First-principles data

Formula & Symmetry & Theory & Electronic heat capacity coefficient γ [mJ/(mol K²)] \\
\hline
Ni$_6$Al$_5$Ge (nickel aluminum germanide) & Cmmm & PBEsol+DMFT & 10.86 \\